Simulation summary

DFT-HSE06 run on Zr2WTa3 in R-3m, No. 166 finished: stiffness matrix element C33 = 298.9 GPa, stiffness matrix element C44 = 38.64 GPa, isotropic Poisson ratio (VRH) = 0.376, aggregate compressional wave velocity VP = 4.307 km s⁻¹, S-wave velocity of the polycrystalline material = 1.917 km s⁻¹, Debye temperature derived from elastic moduli = 238.3 K
DFT-HSE06 run on Pb2CdSnTe4 in P4mm, No. 99 finished: DOS near EF (about ±0.4 eV) = 0.059 states/eV per atom
DFT-r2SCAN run on Tl2Ta3NbO11(010) slab in C222_1, No. 20 finished: surface IP = 6.44 eV
DFT-r2SCAN run on Sr2BiF2 in I4/mmm, No. 139 finished: elastic constant C11 = 70.6 GPa, elastic constant C12 = 37.7 GPa, elastic constant C13 = 29.6 GPa, elastic constant C33 = 82.9 GPa, elastic constant C44 = 26.7 GPa, elastic constant C66 = 21.4 GPa
r2SCAN+rVV10 run on P42/mnm RuO2(100) on Im-3m Na(100), fit 4 finished: W_sep = 2.35 J/m^2, shortest distance across the interface = 2.19 Å, work function difference (film minus the substrate) = 3.07 eV
DFT-r2SCAN run on PtAg6Au8 in R-3, No. 148 finished: interband ε2 at 3 eV = 8.1, interband ε2 at 5 eV = 3.8
r2SCAN+rVV10 with HSE06 band edges run on film of CuAl2(101) (I4/mcm) on HfO2(111) (P2_1/c) (remark: this method failed a lab check: a barrier's change between two metals on one substrate) finished: n-SBH = 0.96 eV, p-SBH = 4.70 eV
r2SCAN+rVV10 with HSE06 band edges run on Na3SmBr6 in R-3, No. 148, Zr_{Sm}, in the growth that favours it most finished: defect formation energy at the valence band maximum (q = +1) = -2.91 eV, defect formation energy at the valence band maximum (q = 0) = 0.40 eV, defect formation energy at the valence band maximum (q = -1) = 5.17 eV
r2SCAN shifted to the HSE06 gap run on BaCuZnF7 in P2_1/c, No. 14 finished: long-wavelength refractive index = 1.66, clamped-ion dielectric permittivity ε(∞) = 2.77, 589 nm refractive index = 1.71, birefringence Δn at long wavelengths = 0.025, birefringence value (Δn) at λ = 589 nm = 0.032, Abbe coefficient = 15
r2SCAN+U run on Na3CaMgCr3Si8O24 in P2, No. 3 finished: nearest-neighbour Si–O distance = 1.58 Å, nearest-neighbour Cr–O distance = 1.93 Å, nearest-neighbour Mg–O distance = 2.04 Å, nearest-neighbour Ca–O distance = 2.34 Å, nearest-neighbour Na–O distance = 2.34 Å
vdW-DF3-opt2 run on AsP in R-3m, No. 166, two-dimensional crystal, 3 layers (remark: doubtful) finished: WF = 4.16 eV
PET-OMAD-S (machine-learned potential) run on MgCd5S2Te4 in P3m1, at 3 GPa finished: volume = 28.9 A^3/atom
r2SCAN+rVV10 shifted to the HSE06 gap run on RbAuTe in Pmma, No. 51 finished: theoretical optical absorption onset relative to Eg = 0.45 eV, direct absorption edge (α = 10 μm⁻¹) = 2.13 eV, theoretical maximum power conversion efficiency of a 0.5 μm thick solar cell from direct absorption = 17.4 %
r2SCAN+rVV10 run on BaTiO3(100) (P4mm) covered by Pb2ZrTiO6(110) (I4mm) [perovskite (100)] finished: W_sep = 2.49 J/m^2, shortest distance across the interface = 2.02 Å, interface dipole potential step ΔV = 2.54 eV
DFT-r2SCAN run on amorphous titanium-nitrogen (69 at.% Ti and 31 at.% N) (remark: a learned potential made the glass; some cells are partly ordered) finished: phonon heat capacity Cv(100 K) in the harmonic approximation = 0.226 J/g·K, phonon heat capacity Cv(150 K) in the harmonic approximation = 0.352 J/g·K, phonon heat capacity Cv(200 K) in the harmonic approximation = 0.439 J/g·K, phonon heat capacity Cv(250 K) in the harmonic approximation = 0.498 J/g·K, phonon heat capacity Cv(300 K) in the harmonic approximation = 0.538 J/g·K, phonon heat capacity Cv(400 K) in the harmonic approximation = 0.587 J/g·K
DFT-r2SCAN run on Cs4Li4PoTe3 in I4mm, No. 107 (remark: without LO-TO splitting) finished: maximum zone-center phonon frequency (no LO-TO splitting) = 303 cm⁻¹